Simulation summary

When amorphous Si58H42 at 2.048 g/cm³ is calculated with r2SCAN+rVV10 (remark: a learned potential made the glass), the vibrational entropy at 300 K is 1.74 k_B per atom and the zero-point energy is 124 meV/atom.

When Gd2IrO6 (P212121) is calculated with r2SCAN, the isochoric heat capacity (50 K) is 35.1 J/(mol K), the isochoric heat capacity (100 K) is 81.0 J/(mol K), the isochoric heat capacity (200 K) is 142.2 J/(mol K), the isochoric heat capacity (298 K) is 175.5 J/(mol K), the isochoric heat capacity (600 K) is 209.7 J/(mol K) and the isochoric heat capacity (1000 K) is 218.7 J/(mol K).

We ran r2SCAN+rVV10 on Rb3Ce2SnS6 (C2/m) and found that its energy above hull is 27 meV/atom, its cohesive energy is 4.48 eV/atom, its states at Fermi level is 0.93 per eV per atom, its unenhanced Sommerfeld coefficient is 26.3 mJ/(mol K²), its density is 4.08 g/cm³ and its formation energy with spin-orbit coupling is -1.715 eV/atom.

When MoSn3Se8 (P3m1) is calculated with PBEsol+DMFT, the electronic heat capacity coefficient γ is 8.46 mJ/(mol K²).

We ran r2SCAN on NbNi2Ir (P4/mmm) and found that its energy above hull is 39 meV/atom, its cohesive energy is 6.11 eV/atom, its states at Fermi level is 0.33 per eV per atom, its unenhanced Sommerfeld coefficient is 3.16 mJ/(mol K²), its density is 12.77 g/cm³ and its formation energy with spin-orbit coupling is -0.395 eV/atom.

We ran r2SCAN+rVV10 on AgCuIn2Se4 (I-42m) and found that its vibrational entropy (50 K) is 64.0 J/(mol K), its vibrational entropy (100 K) is 143.2 J/(mol K), its vibrational entropy (200 K) is 259.2 J/(mol K), its vibrational entropy (298 K) is 333.6 J/(mol K), its vibrational entropy (600 K) is 470.4 J/(mol K) and its vibrational entropy (1000 K) is 571.2 J/(mol K).

We ran r2SCAN+rVV10 on KLuAgTe3 (P2_1/m) and found that its energy above hull is 55 meV/atom, its cohesive energy is 3.71 eV/atom, its states at Fermi level is 0.35 per eV per atom, its unenhanced Sommerfeld coefficient is 4.92 mJ/(mol K²), its density is 6.05 g/cm³ and its formation energy with spin-orbit coupling is -1.017 eV/atom.

When Ti2Mo2C3 (C2/m) (same cell size and shape as Ti2Cr2C3) is calculated with PBEsol+DMFT, the electronic heat capacity coefficient γ is 7.119 mJ/(mol K²).